Calculated properties

At the HSE06 + SOC level, holes in Al2CS (space group No. 122) shows a Seebeck coefficient α for a doping density of 1e+18/cm³ at 300 K of 617 μV K⁻¹, a Seebeck coefficient α for a doping density of 1e+19/cm³ at 300 K of 420 μV K⁻¹, a Seebeck coefficient α for a doping density of 1e+20/cm³ at 300 K of 230 μV K⁻¹ and a Seebeck coefficient α for a doping density of 1e+21/cm³ at 300 K of 95 μV K⁻¹.

According to r2SCAN+rVV10 with HSE06 band edges, Br vacancy in RbTi2Br9 (space group P2/c) (site 4g at 0.29 0.4 0.45) (remark: further charges may be stable) has a luminescence band width at 300 K for capture of a hole by the defect with charge 0 of 0.40 eV.

According to r2SCAN+rVV10+SOC, MnS2 (space group No. 166) has a total magnetic moment per atom of 1.00 μB/atom.

At the r²SCAN level, SrAuGa (space group P-6m2) shows a minimum Au–Ga interatomic distance of 2.63 Å and a minimum Sr–Au interatomic distance of 3.36 Å.